DFT results

- Ca2Ir2Ge2C [C2/m]: DFT-r2SCAN electrons per atom (filled shells, C 2p) 3.3, band centre from the Fermi level (filled shells, C 2p) -5.19 eV
- SrCa₃Pd [Amm2, No. 38]: DFT-r2SCAN unscreened plasma energy of free electrons 2.81 eV, least unscreened plasma energy over polarisations 2.53 eV, lowest plasmon 8.93 eV, plasmonic quality −ε1/ε2 at 633 nm 1.6, sunlight absorbed by an opaque piece 32 %, daylight through a 10 nm film 60 %
- Au₂Cu₃In [P6̄2m, No. 189]: DFT (LDA) density of states within about 0.2 eV of the Fermi level 0.322 states/eV per atom
- GeN3Cl [P21/m]: DFT-PBEsol static dielectric constant 30.5
- In2GaSn2 [C2/m]: DFT-r2SCAN unscreened plasma energy of free electrons 8.83 eV, least unscreened plasma energy over polarisations 7.97 eV, lowest plasmon 12.31 eV, plasmonic quality −ε1/ε2 at 633 nm 2.1, sunlight absorbed by an opaque piece 11 %, daylight through a 10 nm film 11 %
- Ca2LaAg2Ge2 [R-3m], (11-20) surface, 11.4 Å film: DFT-PBEsol density of states within about 0.2 eV of the Fermi level 0.497 states/eV per atom
- Na3Ca2PaTe6 [C2/m]: r2SCAN+rVV10 band centre from the valence band top (filled shells, Te 5p) -1.25 eV
- Pt₆GaGe [I4̄2m, No. 121]: DFT-r2SCAN volume 15.1 Å³/atom
- CsKSnTe₂Se [P1̄, No. 2]: r2SCAN+rVV10 formation energy -0.92 eV/atom
- CoZn₃ [I4/mmm, No. 139], in the unit cell of CoPt₃: DFT-r2SCAN computed band gap 0.00 eV
- BaCrCl₄ [C2/m, No. 12]: r2SCAN+U+rVV10 energy above hull 57 meV/atom, density 3.20 g/cm³
- RuOF₃ [P2₁2₁2₁, No. 19]: DFT-r2SCAN net magnetic moment 0.00 μB/atom